MoNiSi (Pnma) was studied in DFT-r2SCAN, where its shear modulus G equals 101 GPa and its Young's modulus of elasticity equals 266 GPa.

Within DFT-r2SCAN, LaPtSb (F-43m) (no spin) is found to have a shear modulus G of 28 GPa and a Young's modulus of elasticity of 75 GPa.

Within DFT-r2SCAN, TaMoC (P2<sub>1</sub>2<sub>1</sub>2) is found to have a shear modulus G of 158 GPa and a Young's modulus of elasticity of 403 GPa.

BaPt (P6<sub>3</sub>/mmc) was studied in r2SCAN+rVV10, where its shear modulus G equals 20 GPa and its Young's modulus of elasticity equals 53 GPa.

full-Heusler Fe<sub>2</sub>VGa was studied in DFT-r2SCAN, where its shear modulus G equals 97 GPa and its Young's modulus of elasticity equals 242 GPa.

EuNi<sub>2</sub>As<sub>2</sub> (I4/mmm) was studied in DFT-r2SCAN, where its shear modulus G equals 43.3 GPa and its Young's modulus of elasticity equals 111 GPa.

Within DFT-PBE, beta1-Mg<sub>3</sub>In is found to have a shear modulus G of 16 GPa and a Young's modulus of elasticity of 42 GPa.

Within r2SCAN+rVV10, LiN<sub>3</sub> (C2/m) is found to have a shear modulus G of 20 GPa and a Young's modulus of elasticity of 51 GPa.